formula	symmetry	functional	remark	result
Mg2CoF6	R3	r²SCAN+U and HSE06	signs depend on the cell's orientation	piezoelectric coefficient d11 1.2 pC/N; piezoelectric coefficient d14 3.8 pC/N; piezoelectric coefficient d15 -2.3 pC/N; piezoelectric coefficient d22 -0.4 pC/N; piezoelectric coefficient d31 0.2 pC/N; piezoelectric coefficient d33 0.0 pC/N
Se₂S	No. 4	r²SCAN+rVV10 and r²SCAN	signs depend on the cell's orientation	piezoelectric coefficient d34 7.7 pC/N; piezoelectric coefficient d36 13.2 pC/N
Gd₄Al₄O₁₁	No. 6	r²SCAN and PBEsol	signs depend on the cell's orientation	piezoelectric coefficient d11 0.3 pC/N; piezoelectric coefficient d12 0.4 pC/N; piezoelectric coefficient d13 0.7 pC/N; piezoelectric coefficient d15 3.7 pC/N; piezoelectric coefficient d24 1.9 pC/N; piezoelectric coefficient d26 -2.5 pC/N
gamma-lithium iodate	-	r2SCAN	signs depend on the cell's orientation	piezoelectric coefficient d15 77.0 pC/N; piezoelectric coefficient d24 51.6 pC/N; piezoelectric coefficient d31 3.1 pC/N; piezoelectric coefficient d32 1.9 pC/N; piezoelectric coefficient d33 13.1 pC/N
Zr₂TiNi₄Sb₄	No. 121	r2SCAN	signs depend on the cell's orientation	piezoelectric coefficient d14 -2.2 pC/N; piezoelectric coefficient d36 -1.4 pC/N
Ga2SeS2	Cc	r2SCAN	signs depend on the cell's orientation	piezoelectric coefficient d31 -1.2 pC/N; piezoelectric coefficient d32 -4.6 pC/N; piezoelectric coefficient d33 3.1 pC/N; piezoelectric coefficient d35 -1.8 pC/N
CdSiN₂	No. 33	r2SCAN	signs depend on the cell's orientation	piezoelectric coefficient d15 -5.5 pC/N; piezoelectric coefficient d24 -3.9 pC/N; piezoelectric coefficient d31 -1.3 pC/N; piezoelectric coefficient d32 -2.6 pC/N; piezoelectric coefficient d33 3.6 pC/N
BaSb	No. 189	r²SCAN+rVV10 and r²SCAN	signs depend on the cell's orientation	piezoelectric coefficient d11 -1.5 pC/N